DFT results

Hf2S3Te (P3m1) by r2SCAN+rVV10 → density of states N(E) averaged over approximately EF ± 0.2 eV 0.203 states/eV per atom